vdW-DF2 predicts that BaSrBi in P4/nmm has a volume of the unit cell (6 atoms) of 273.2 Å³ and a volume per atom of 45.54 Å³.

PBEsol gives monoclinic Y₄N₂Br₃Cl₃ in #8 a unit-cell volume of 581.2 Å³, a number of formula units Z of 2 and a volume per atom of 24.22 Å³.

PET-OMAD-S (machine-learned potential) gives orthorhombic In₃Sb in #25 (remark: doubtful: it relaxed to a cell whose proportions differ from the given one's by over 8%) a unit cell volume of 104.5 Å³ and a number of formula units Z of 1.

PBE gives hexagonal AlP in #187 a unit cell volume (Z = 1) of 33.79 Å³ and a volume per atom of 16.89 Å³.

MACE-MPA-0 (machine-learned potential) gives orthorhombic V₄GaAlB₄ in #65 a volume of the unit cell of 204.8 Å³ and a number of atoms in the cell of 20.

PBEsol gives Hg3Zn3SSe5 in P3m1 a unit cell volume of 300.1 Å³ and a number of formula units Z of 1.

PET-OMat-S (machine-learned potential) gives hexagonal Lu₂InGaO₆ in #187 a volume of the conventional unit cell of 130.9 Å³, a number of formula units Z of 1 and a volume per atom of 13.09 Å³.

r2SCAN gives orthorhombic TaNiB in #63 a volume of the unit cell (Z = 4) of 132.1 Å³.